Simulation summary

When ZrMnP (space group P21/m) is calculated with r2SCAN, the ρλ along the worst axis is 36.5 ×10⁻¹⁶ Ω m² and the transport spin polarization is -4 %.

When Ba2ZnIn3 (space group Cm) is calculated with r2SCAN, the ρλ along the worst axis is 35.7 ×10⁻¹⁶ Ω m².

We ran r2SCAN on MgPdCuAu (space group Pmmm) and found that its ρλ along the worst axis is 22.0 ×10⁻¹⁶ Ω m².

We ran r2SCAN on MgTiAuIn (space group P4mm) and found that its ρλ along the worst axis is 31.9 ×10⁻¹⁶ Ω m².

We ran r2SCAN on YHfCu2Sn2 (space group P-3m1) and found that its ρλ along the worst axis is 62.1 ×10⁻¹⁶ Ω m².

We ran r2SCAN on ScNiIrSi2 (space group I-4m2) and found that its ρλ along the worst axis is 22.5 ×10⁻¹⁶ Ω m².

We ran r2SCAN on Ba2AuZn3Al4 (space group P-4m2) and found that its ρλ along the worst axis is 24.5 ×10⁻¹⁶ Ω m².

We ran r2SCAN on Ba2Ag3Ga (space group Imm2) and found that its ρλ along the worst axis is 38.1 ×10⁻¹⁶ Ω m² and its transport spin polarization is -22 %.

When ordered Hf2.5Zr0.5Fe2 (space group P4/mmm) is calculated with r2SCAN, the ρλ along the worst axis is 92.5 ×10⁻¹⁶ Ω m².

When La5AsS4 (space group I4/mmm) is calculated with r2SCAN+rVV10, the ρλ along the worst axis is 20.7 ×10⁻¹⁶ Ω m².

When ErAu2 (space group I4/mmm) is calculated with r2SCAN, the ρλ along the worst axis is 16.5 ×10⁻¹⁶ Ω m².

We ran r2SCAN on SrIrCu2 (space group R3m) and found that its ρλ along the worst axis is 49.2 ×10⁻¹⁶ Ω m².

We ran r2SCAN on ordered Pd3In1.5Ga0.5 (space group P21/m) and found that its ρλ along the worst axis is 16.5 ×10⁻¹⁶ Ω m².

When AlB2-type TaB2 (space group P6/mmm) is calculated with r2SCAN, the ρλ along the worst axis is 5.85 ×10⁻¹⁶ Ω m².

When CaCu8P4 (space group I4/m) is calculated with r2SCAN, the ρλ along the worst axis is 30.7 ×10⁻¹⁶ Ω m².

When TaAlB4 (space group Immm) is calculated with r2SCAN, the ρλ along the worst axis is 17.2 ×10⁻¹⁶ Ω m².